Simulation summary

Formula, Space group, Case, Method, Remark, Result
orthorhombic PtNi3V6, Amm2, at 8 GPa, SG4, -, density of states within about 0.2 eV of the Fermi level 0.947 states/eV per atom
cubic CuRuRhTa, F-43m, -, DFT-HSE06, -, elastic constant C44 129.8 GPa; Poisson's ratio (Hill average) 0.342
L12-ordered CuAu3(100) deposited on chalcopyrite AgInTe2(001), -, -, r2SCAN+rVV10 with HSE06 band edges, this method failed a lab check: a barrier's change between two metals on one substrate, electron barrier 0.520 eV; hole barrier 0.277 eV
cubic ScYF6, Fm-3m, -, DFT-r2SCAN, -, density 2.79 g/cm³; energy above competing phases 53 meV/atom; cohesive energy 6.00 eV/atom
Mg2Ru3In, Cmmm, -, DFT-HSE06, -, lowest optical phonon at the zone centre (negative if imaginary) -159.0 cm⁻¹
ThNiSi, I41md, -, DFT-r2SCAN, -, formation energy -0.83 eV per atom
orthorhombic Zn3Mg2S5, Imm2, +1% uniaxial strain along [010], DFT-HSE06, -, volume 21.1 Å³ per atom
La2CePuN4, P2/m, -, DFT-r2SCAN, -, "sizes of spin moments (with spin-orbit coupling, Pu) 3.89 μB"
monoclinic Pb3AgBr6Cl2, C2/m, -, DFT-r2SCAN, -, mean spins with what they induce (Ag) 0.85 μB
monoclinic Zn3Pd8, C2/m, -, SevenNet-0 (machine-learned potential), -, formation energy -0.36 eV per atom
Ba2Zn2Ga2Cr7Sn2O22, P-3m1, at 300 K, r2SCAN+U, -, frequency below which heat is carried in 100 nm grains (50%) 94 cm-1; frequency below which heat is carried in 100 nm grains (90%) 312 cm-1
orthorhombic ZnSiN2, -, silicon vacancy defect, DFT-HSE06, further charges may be stable, transition level above valence band (+4/+3) 0.65 eV; transition level below conduction band (+4/+3) 4.18 eV; transition level above valence band (+3/+2) 1.12 eV; transition level below conduction band (+3/+2) 3.71 eV; transition level above valence band (+2/+1) 1.70 eV; transition level below conduction band (+2/+1) 3.13 eV
NiIn2S4, Imma, -, r2SCAN and PBEsol+U, -, static dielectric constant 13.9
Sc2RuAg, P4/mmm, -, DFT-r2SCAN, -, colour CIELAB (L*) 73; colour CIELAB (a*) 7; colour CIELAB (b*) 4; colour CIELAB (C*) 8
trigonal TlIrMgH6, P312, -, r2SCAN shifted to the HSE06 gap, -, refractive index at 589 nm (across c) 2.26; refractive index at 589 nm (along c) 2.44
trigonal Ca2SCl2, P-3m1, -, PET-OMat-S+D3(BJ) (machine-learned potential), -, shear modulus (Hill average) 14.97 GPa; Young's modulus (Hill average) 37.58 GPa; elastic constant C11 68.31 GPa; elastic constant C12 19.96 GPa; elastic constant C13 14.93 GPa; elastic constant C33 24.59 GPa